Computed values

SiTe (space group Cmc21) | a photovoltaic cell's simulation (drift-diffusion, with HSE06's gap and AMSET on r²SCAN's bands) | monochromatic cell efficiency η at 638 nm: 20.36 % | FF under 638 nm laser irradiation: 75 % | short-circuit responsivity under a 638 nm laser: 505 mA/W | open-circuit voltage under 638 nm laser illumination: 0.54 V